## NbSeS (#6)
r2SCAN+D3(BJ)-ATM results
volume of the unit cell (Z = 2): 127.4 Å³